{"compound": "Sr2IrGa3", "space_group": "No. 194", "method": "r2SCAN", "elastic stiffness constant C11 [GPa]": 96.5, "elastic stiffness constant C12 [GPa]": 25.8, "elastic stiffness constant C13 [GPa]": 47.4, "elastic stiffness constant C33 [GPa]": 178, "elastic stiffness constant C44 [GPa]": 54.7}
{"compound": "C8H18ClLiN2O4", "space_group": "No. 43", "method": "r2SCAN+rVV10", "elastic stiffness constant C44 [GPa]": 3.3, "elastic stiffness constant C55 [GPa]": 15.4, "elastic stiffness constant C66 [GPa]": 8.3}
{"compound": "Gd(SO4)F (gadolinium fluoride sulfate)", "space_group": "No. 62", "method": "r2SCAN", "elastic stiffness constant C44 [GPa]": 22.2, "elastic stiffness constant C55 [GPa]": 57.8, "elastic stiffness constant C66 [GPa]": 11.9}
{"compound": "PbFeGe3O7(OH)2·H2O", "space_group": "P21/m", "method": "r2SCAN+U", "elastic stiffness constant C44 [GPa]": 42.2, "elastic stiffness constant C55 [GPa]": 44.5, "elastic stiffness constant C66 [GPa]": 45.1, "elastic stiffness constant C15 [GPa]": -4.6, "elastic stiffness constant C25 [GPa]": -6.0, "elastic stiffness constant C35 [GPa]": 7.9}
{"compound": "Mg2Rh3Sb", "space_group": "No. 164", "method": "r2SCAN", "elastic stiffness constant C11 [GPa]": 268, "elastic stiffness constant C12 [GPa]": 104, "elastic stiffness constant C13 [GPa]": 93.1, "elastic stiffness constant C33 [GPa]": 280, "elastic stiffness constant C44 [GPa]": 64.9, "elastic stiffness constant C14 [GPa]": -16.2}
{"compound": "PbU2S5", "space_group": "No. 14", "method": "r2SCAN", "elastic stiffness constant C46 [GPa]": -0.5}
{"compound": "C13H9BrN2", "space_group": "No. 2", "method": "r2SCAN+rVV10", "elastic stiffness constant C24 [GPa]": -3.0, "elastic stiffness constant C25 [GPa]": 0.1, "elastic stiffness constant C26 [GPa]": -3.8, "elastic stiffness constant C34 [GPa]": 2.3, "elastic stiffness constant C35 [GPa]": 1.7, "elastic stiffness constant C36 [GPa]": -1.8}
{"compound": "Mg2InNbO6", "space_group": "No. 146", "method": "r2SCAN", "elastic stiffness constant C11 [GPa]": 293, "elastic stiffness constant C12 [GPa]": 126, "elastic stiffness constant C13 [GPa]": 96.5, "elastic stiffness constant C33 [GPa]": 263, "elastic stiffness constant C44 [GPa]": 77.6, "elastic stiffness constant C14 [GPa]": 10.4}
{"compound": "C12H14CoLiN10O2", "space_group": "No. 15", "method": "r2SCAN+rVV10", "elastic stiffness constant C11 [GPa]": 41.0, "elastic stiffness constant C12 [GPa]": 12.0, "elastic stiffness constant C13 [GPa]": 25.9, "elastic stiffness constant C22 [GPa]": 16.1, "elastic stiffness constant C23 [GPa]": 16.5, "elastic stiffness constant C33 [GPa]": 37.6}
{"compound": "C8H5Mn2NO8", "space_group": "No. 2", "method": "r2SCAN+rVV10", "elastic stiffness constant C45 [GPa]": -0.7, "elastic stiffness constant C46 [GPa]": 6.7, "elastic stiffness constant C56 [GPa]": 0.2}
{"compound": "Sr3In2P4", "space_group": "No. 58", "method": "r2SCAN+rVV10", "elastic stiffness constant C44 [GPa]": 49.2, "elastic stiffness constant C55 [GPa]": 38.4, "elastic stiffness constant C66 [GPa]": 27.0}
{"compound": "Ba2Ir3As4", "space_group": "No. 69", "method": "r2SCAN", "elastic stiffness constant C44 [GPa]": 11.0, "elastic stiffness constant C55 [GPa]": 23.9, "elastic stiffness constant C66 [GPa]": 30.4}
{"compound": "Ga3AsTeSe2", "space_group": "No. 8", "method": "r2SCAN+rVV10", "elastic stiffness constant C44 [GPa]": 36.1, "elastic stiffness constant C55 [GPa]": 23.6, "elastic stiffness constant C66 [GPa]": 16.7, "elastic stiffness constant C15 [GPa]": -9.5, "elastic stiffness constant C25 [GPa]": 3.0, "elastic stiffness constant C35 [GPa]": -13.7}
{"compound": "V4OF11", "space_group": "No. 1", "method": "r2SCAN+U", "elastic stiffness constant C45 [GPa]": -0.6, "elastic stiffness constant C46 [GPa]": -1.0, "elastic stiffness constant C56 [GPa]": -5.4}
{"compound": "La3Pt4Sn4", "space_group": "Immm", "method": "r2SCAN", "elastic stiffness constant C11 [GPa]": 170, "elastic stiffness constant C12 [GPa]": 97.4, "elastic stiffness constant C13 [GPa]": 75.7, "elastic stiffness constant C22 [GPa]": 136, "elastic stiffness constant C23 [GPa]": 70.6, "elastic stiffness constant C33 [GPa]": 166}
{"compound": "FeIr3", "space_group": "Cmmm", "method": "r2SCAN", "elastic stiffness constant C11 [GPa]": 549, "elastic stiffness constant C12 [GPa]": 241, "elastic stiffness constant C13 [GPa]": 124, "elastic stiffness constant C22 [GPa]": 480, "elastic stiffness constant C23 [GPa]": 240, "elastic stiffness constant C33 [GPa]": 583}
{"compound": "Mn3Sn(PO4)6", "space_group": "P1", "method": "r2SCAN+U", "elastic stiffness constant C24 [GPa]": -9.3, "elastic stiffness constant C25 [GPa]": 3.1, "elastic stiffness constant C26 [GPa]": 0.5, "elastic stiffness constant C34 [GPa]": -2.5, "elastic stiffness constant C35 [GPa]": 2.7, "elastic stiffness constant C36 [GPa]": 0.0}
{"compound": "C20H16Cd2N10O16", "space_group": "P-1", "method": "r2SCAN+rVV10", "elastic stiffness constant C44 [GPa]": 19.3, "elastic stiffness constant C55 [GPa]": 10.8, "elastic stiffness constant C66 [GPa]": 20.1, "elastic stiffness constant C14 [GPa]": 2.0, "elastic stiffness constant C15 [GPa]": 2.1, "elastic stiffness constant C16 [GPa]": -11.0}
{"compound": "Sc4P3", "space_group": "I-43d", "method": "r2SCAN", "elastic stiffness constant C11 [GPa]": 195, "elastic stiffness constant C12 [GPa]": 60.2, "elastic stiffness constant C44 [GPa]": 45.6}
{"compound": "Hf2NbB2", "space_group": "P4/mbm", "method": "r2SCAN", "elastic stiffness constant C11 [GPa]": 353, "elastic stiffness constant C12 [GPa]": 111, "elastic stiffness constant C13 [GPa]": 114, "elastic stiffness constant C33 [GPa]": 324, "elastic stiffness constant C44 [GPa]": 138, "elastic stiffness constant C66 [GPa]": 109}
{"compound": "InPSeS3", "space_group": "P1", "method": "r2SCAN+rVV10", "elastic stiffness constant C45 [GPa]": 0.7, "elastic stiffness constant C46 [GPa]": 1.8, "elastic stiffness constant C56 [GPa]": 0.5}
{"compound": "Sc2FeAl8", "space_group": "P4/mmm", "method": "r2SCAN", "elastic stiffness constant C11 [GPa]": 200, "elastic stiffness constant C12 [GPa]": 34.6, "elastic stiffness constant C13 [GPa]": 51.3, "elastic stiffness constant C33 [GPa]": 191, "elastic stiffness constant C44 [GPa]": 82.7, "elastic stiffness constant C66 [GPa]": 72.9}
{"compound": "MnAu8In2", "space_group": "No. 71", "method": "r2SCAN", "elastic stiffness constant C11 [GPa]": 131, "elastic stiffness constant C12 [GPa]": 114, "elastic stiffness constant C13 [GPa]": 105, "elastic stiffness constant C22 [GPa]": 144, "elastic stiffness constant C23 [GPa]": 116, "elastic stiffness constant C33 [GPa]": 136}
{"compound": "ScMn6Ge6", "space_group": "No. 191", "method": "r2SCAN", "elastic stiffness constant C11 [GPa]": 279, "elastic stiffness constant C12 [GPa]": 66.5, "elastic stiffness constant C13 [GPa]": 62.5, "elastic stiffness constant C33 [GPa]": 315, "elastic stiffness constant C44 [GPa]": 87.1}